First-principles data

Task: estimate the DFT (r2SCAN) result for monoclinic Mo3O7F2 (space group C2, No. 5).
Answer: total magnetic moment 0.00 μB per formula unit

Task: estimate the DFT (r2SCAN) result for orthorhombic Ti3Au2Al3 (space group Pmmm, No. 47).
Answer: total magnetic moment 0.00 μB per formula unit